Calculated properties

V9W [P21/m] / DFT (PBEsol) / unit cell volume: 264.2 Å³ / number of atoms in the cell: 20
Hf₂SnC MAX phase / DFT (r2SCAN) / volume of the unit cell (8 atoms): 138.5 Å³
Heusler TiNi₂Ga / WC / unit cell volume (16 atoms): 198.0 Å³
K₃MgCuBiO₆ [C2] / PET-OMat-S (machine-learned potential) / unit cell volume: 342.8 Å³ / number of formula units Z: 2
wurtzite GaP [P63mc] / DFT (LDA) / volume of the unit cell (4 atoms): 78.53 Å³
SnSiC₄N₈ [P-43m] / DFT (r2SCAN) / unit cell volume: 338.3 Å³ / number of formula units Z: 1
CaCu5 [P6/mmm] / revPBE / unit cell volume (Z = 1): 95.28 Å³
D022 HfAl3 [I4/mmm] / DFT (r2SCAN) / volume of the conventional unit cell: 136.2 Å³ / number of formula units Z: 2 / volume per atom: 17.02 Å³
magnesium zinc oxide MgZnO₂ [Pmc2₁] / rigid-ion Morse (force field) / volume of the conventional unit cell: 94.80 Å³ / number of formula units Z: 2
Sc₃YIn₂Ga₃P₉ [P31m] / MACE-MPA-0 (machine-learned potential) / cell volume (18 atoms): 344.7 Å³
TiMo2 [P63/mmc] / PET-OMat-S (machine-learned potential) / cell volume V: 202.7 Å³ / number of formula units Z: 4
pyrite-type PtBi₂ [Pa-3] / DFT (PBEsol) / conventional cell volume (12 atoms): 303.9 Å³
PdSn₄ intermetallic [Ccce] / DFT (r2SCAN) / unit-cell volume: 483.9 Å³ / number of formula units Z: 4 / volume per atom: 24.19 Å³
calcium nickel silver silicide CaNiAgSi₂ [F222] / hybrid DFT (HSE06) / cell volume V (20 atoms): 342.6 Å³
Pb2ZrTiO6 [P4mm] / DFT (r2SCAN) / unit cell volume (10 atoms): 137.7 Å³
BaSrMg₅Hg₅ intermetallic [Pmmm] / DFT (PBEsol) / unit cell volume: 303.3 Å³ / number of atoms in the cell: 12
InSbSe [C2/m] / r²SCAN+rVV10 / volume of the unit cell (12 atoms): 373.4 Å³ / volume per atom: 31.12 Å³
CsGaH4 [Pnma] / hybrid DFT (HSE06) / unit-cell volume: 478.9 Å³ / number of formula units Z: 4
rubidium lithium molybdenum oxide RbLiMoO₄ [P6₃] / DFT (r2SCAN) / unit cell volume (14 atoms): 251.3 Å³ / volume per atom: 17.95 Å³
MgZnAl intermetallic [P-62m] / DFT (PBEsol) / cell volume: 157.2 Å³ / number of formula units Z: 3
MgGeO₂ [P2₁/m] / SevenNet-l3i5 (machine-learned potential) (remark: doubtful: it relaxed to a cell whose proportions differ from the given one's by over 8%) / unit cell volume (8 atoms): 114.1 Å³
C₁₆H₄F₁₀N₄ [P-1] / r²SCAN+D3(BJ) / unit-cell volume: 359.4 Å³ / number of formula units Z: 1 / volume per atom: 10.57 Å³
Al5P3As2 [R3m] / DFT (r2SCAN) / volume of the unit cell (hexagonal axes, 30 atoms): 643.7 Å³
hexagonal close-packed Os / PET-OMAD-S (machine-learned potential) / unit cell volume (2 atoms): 27.75 Å³
bismuth indium telluride Bi₃InTe₄ [Pm] / r²SCAN+rVV10 / unit cell volume: 812.9 Å³ / number of atoms in the cell: 24
calcium platinum fluoride CaPtF₆ [R-3] / DFT (PBE) / volume of the unit cell (hexagonal axes, Z = 3): 394.1 Å³
FeCo₅Pt₄ intermetallic [Amm2] / DFT (r2SCAN) / volume of the conventional unit cell: 261.4 Å³ / number of atoms in the cell: 20 / volume per atom: 13.07 Å³
Ge₂ZrSiO₆ [P4/mmm] / SevenNet-l3i5 (machine-learned potential) / unit cell volume (Z = 1): 121.2 Å³
Co₂PdNi₂ intermetallic [C2/m] / hybrid DFT (HSE06) / conventional cell volume: 126.3 Å³ / number of atoms in the cell: 10
Ca4Bi4O8IBr3 [Cm] / hybrid DFT (HSE06) / unit-cell volume: 821.2 Å³ / number of formula units Z: 2
NbRu3B [Pm-3m] / DFT (r2SCAN) / unit cell volume: 66.34 Å³ / number of formula units Z: 1
Hg₈SeS₃Te₄ [C2] / DFT (r2SCAN) / conventional cell volume: 993.3 Å³ / number of formula units Z: 2 / volume per atom: 31.04 Å³